[r2SCAN meta-GGA] MoO(P2O7) [No. 14]: mean Bader basin volume (Mo) = 8.8 Å³, mean Bader basin volume (P) = 2.9 Å³, mean Bader basin volume (O) = 16.3 Å³
[r2SCAN meta-GGA] YScP2 [No. 123]: mean Bader basin volume (Y) = 14.2 Å³, mean Bader basin volume (Sc) = 11.3 Å³, mean Bader basin volume (P) = 29.2 Å³